Simulation summary

At the DFT (r2SCAN) level, HfRuPtCu [Pmmm] shows a magnetic moment of 0.10 μB per atom.